DFT results

- beta-Si3N4 [P63/m], vacancy of Si next to interstitial O: PBE0 (remark: v_Si–O_i(-4) may not be converged; the host may rearrange around v_Si–O_i(-5); v_Si–O_i(-5) may not be converged; v_Si–O_i can rearrange into a lower defect) (-5/-4) CTL above the VBM 4.50 eV
- RaY2Si2S8 [Cc, No. 9]: r²SCAN average partial charge on radium by Bader partitioning 1.57 e, average partial charge on yttrium by Bader partitioning 2.08 e, average partial charge on silicon by Bader partitioning 2.70 e, average partial charge on sulfur by Bader partitioning -1.39 e
- Ba4Nb2O9 [P-3m1, No. 164], negative charge carriers (e⁻): HSE06 + SOC 600 K Seebeck coefficient when doped to 1e+18 carriers per cubic centimeter -731 μV K⁻¹, 600 K Seebeck coefficient when doped to 1e+19 carriers per cubic centimeter -533 μV K⁻¹, 600 K Seebeck coefficient when doped to 1e+20 carriers per cubic centimeter -336 μV K⁻¹, 600 K Seebeck coefficient when doped to 1e+21 carriers per cubic centimeter -143 μV K⁻¹
- Ti2Se(010) (Pnnm)/Ba2ZnN2(101) (I4/mmm): r2SCAN+rVV10 (remark: this method failed a lab check: work of separation) work of interfacial separation 1.66 J/m^2